AgMnFeO4 [P2/c]
functional: r2SCANh
net moment: 2.00 μB per formula unit